Simulation summary

r²SCAN with spin-orbit coupling run on monoclinic Li2CaSnGeTe4 in Cm finished: valence-band-edge spin splitting calculated with r²SCAN = 14 meV, spin splitting at the bottom of the conduction band with the r2SCAN meta-GGA = 26 meV, linear spin-splitting coefficient at the conduction band minimum (r2SCAN) = 0.55 eV Å, proportion of Rashba-type spin texture at the CB edge calculated with r²SCAN = 16 %, uniaxial spin fraction at the CB edge (r2SCAN) = 82 %